r2SCAN with HSE06 band edges gives a Sn-on-Cu antisite (Sn_Cu) in stannite CdCu2S4Sn (I-42m, no. 121) (remark: further charges may be stable) a number of unpaired electrons in the +3 charge state of 0.00, a number of unpaired electrons in the +2 charge state of 1 and a number of unpaired electrons in the +1 charge state of 0.00. r2SCAN, against HSE06's band edges predicts that substitutional Lu on the Sn site (Lu_Sn) in cubic tin sulfide SnS2 (Fd-3m, no. 227) has a donor ionization energy of 1.32 eV, an acceptor ionisation energy (EA − EV) of 0.75 eV and a depth of the defect's deepest level from the nearer band edge of 0.75 eV. r2SCAN + SOC predicts that electrons in TaCoSi (Pnma) (remark: The undoped crystal's own electrons and holes change the coefficient by 10 μV/K or more up to 10²¹ per cm³ at 300 K, up to 10²¹ at 600 K and up to 10²¹ at 900 K, and the second set's often at heavier doping and lower temperature too. Those values, of which some even have their sign reversed, hang on the overlap, and on giving electrons and holes the same relaxation time. HSE06 gives these bands no gap) has a Seebeck coefficient (1e+18 cm⁻³ doping, 900 K) of -8 μV/K, a Seebeck coefficient (1e+19 cm⁻³ doping, 900 K) of -9 μV/K, a Seebeck coefficient (1e+20 cm⁻³ doping, 900 K) of -10 μV/K and a Seebeck coefficient (1e+21 cm⁻³ doping, 900 K) of -23 μV/K. r2SCAN shifted to the HSE06 gap gives tetragonal lithium silver aluminum selenide LiAgAl2Se4 (I-4, no. 82) a no(589 nm) of 2.42 and a refractive index nc at 589 nm of 2.39. r²SCAN gives the (10-13) surface of ScRh2In (P63/mmc) a workfunction of 4.19 eV. r²SCAN gives Ti6Nb2Mo (P-3m1) a spectral reflectance R(λ) at 450 nm of 49 %, a spectral reflectance R(λ) at 550 nm of 49 %, a spectral reflectance R(λ) at 633 nm of 54 % and a spectral reflectance R(λ) at 650 nm of 55 %. r2SCAN+rVV10 gives Pna21 CdP2(100) on Pbcm TlF(100) a work of interfacial separation of 0.43 J/m^2, a shortest distance across the interface of 3.21 Å and an interface dipole of 0.37 eV. r²SCAN predicts that tetragonal actinium ruthenium germanide AcRuGe (P4/nmm, no. 129) has an average volume per atom of 24.1 Å³/atom. r²SCAN predicts that monoclinic In-Ga-Sn compound In4GaSn (C2/m, no. 12) has an In 5s partial density of states at the Fermi level per eV per In atom of 0.11, an In 5p partial density of states at the Fermi level per eV per In atom of 0.31, a Ga 4s partial density of states at the Fermi level per eV per Ga atom of 0.074, a Ga 4p partial density of states at the Fermi level per eV per Ga atom of 0.27, a Sn 5s partial density of states at the Fermi level per eV per Sn atom of 0.080 and a Sn 5p partial density of states at the Fermi level per eV per Sn atom of 0.40. HSE predicts that a disordered solid solution of CaSn0.875Zr0.125O3 (Pnma, no. 62) has a calculated SOC-corrected band gap of 4.51 eV and a calculated min. direct gap of 4.68 eV. r²SCAN gives La3Pt2Au3 (Cmcm) a density of states at the Fermi level of 0.49 per eV per atom. r2SCAN+rVV10 gives orthorhombic GeS2Se2Sr2 (Ama2, no. 40) an energy spacing of the two uppermost valence bands of 0.00 eV. r2SCAN+U gives Mn2NbO3(PO4) (Cm) an elastic stiffness constant C11 of 270 GPa, an elastic stiffness constant C12 of 80.3 GPa, an elastic stiffness constant C13 of 90.0 GPa, an elastic stiffness constant C22 of 130 GPa, an elastic stiffness constant C23 of 94.2 GPa and an elastic stiffness constant C33 of 148 GPa. r2SCAN with HSE06 band edges gives an O monovacancy (V_O) in monoclinic Ba2BiO6Ta (8j site at (0.03, 0.27, 0.31), most favorable growth conditions for the defect) (remark: further charges may be stable; The perfect crystal gains by a distortion that a defect or a carrier set off in another calculation, so it is probably unstable at 0 K, and these numbers are for the undistorted form) a formation energy at the VBM for charge state +2 of -1.87 eV, a formation energy at the VBM for charge state +1 of 0.47 eV and a formation energy at the VBM for charge state 0 of 2.46 eV. HSE gives C on Si's site next to C on Si's site in β-Si3N4 (P63/m) a trap level Et − Ev (0/+) of 1.32 eV, a trap depth Ec − Et (0/+) of 4.46 eV, a trap level Et − Ev (2-/0) of 3.20 eV and a trap depth Ec − Et (2-/0) of 2.58 eV. r2SCAN and r2SCAN+rVV10 gives monoclinic HLiO3PTl (C2, no. 5) a high-frequency dielectric constant of 3.36, an ionic contribution to the dielectric constant of 8.05, a refractive index of 1.83, a birefringence of 0.050, a sub-gap reflectivity R of 0.086 and an electronic polarizability of 9.93 Å³ per formula unit. r²SCAN predicts that orthorhombic tantalum cobalt boride TaCoB3 (Cmcm, no. 63) has an unscreened Drude plasma energy of 4.06 eV, an unscreened plasma energy (minimum over polarisation directions) of 3.48 eV, a solar absorptivity of the opaque material of 42 %, a daylight transmission at 10 nm thickness of 19 % and an average interband ε₂ between 800 and 2500 nm of 37. r²SCAN predicts that NiZn15 (P-6m2) has a color coordinate L* of 88, a CIELAB a* of -1, a b* (CIELAB color) of 1 and a metric chroma C*ab of 1. r2SCAN+U gives orthorhombic calcium manganese oxide Ca3Mn2O7 (Cmc21, no. 36) (T/K = 300) a lattice contribution to the thermal conductivity of 4.7 W/m·K, a lattice thermal conductivity κl in the absence of isotopic disorder of 4.7 W/m·K, a lattice contribution to the thermal conductivity with 100 nm grains of 3.3 W/m·K, a phonon thermal diffusivity of 1.6 mm²/s, a CV of 2.90 MJ/(m³ K) and a heat-capacity-weighted relative anharmonic linewidth (% of phonon frequency) of 2.3. r²SCAN gives cubic Al4As3Sb (P-43m, no. 215) a fixed-lattice el-ph contribution to dE_g/dT at 300 K of -0.35 meV/K, a fixed-lattice el-ph contribution to ΔEg(ZPR) of -67 meV and an explicit electron-phonon contribution to the Eg shift at 300 K (zero-point plus thermal) of -138 meV. r2SCAN+rVV10 gives monoclinic Ag3ISe (P21, no. 4) a shortest Ag–Se bond length of 2.60 Å and a shortest Ag–I bond length of 2.89 Å. r2SCAN shifted to the HSE06 gap gives monoclinic holmium technetium oxide Ho5Tc2O12 (C2/m, no. 12) (remark: 4f levels left out) a calculated absorption onset relative to the band gap of 0.11 eV, a threshold energy for direct absorption of 10 per micrometer of 1.32 eV, a linear absorption coefficient (direct transitions, 589 nm) of 0.00 per μm and an ideal solar cell efficiency η (thickness L = 0.5 μm, direct absorption) of 17.0 %. r²SCAN predicts that ScHfRuIr (F-43m) has an average volume per atom of 16.7 Å³/atom. r²SCAN predicts that orthorhombic Nb-Cu compound Nb5Cu (Cmmm, no. 65) has a mean Bader basin volume V_Bader of Nb of 17.2 Å³ and a mean Bader basin volume V_Bader of Cu of 16.1 Å³.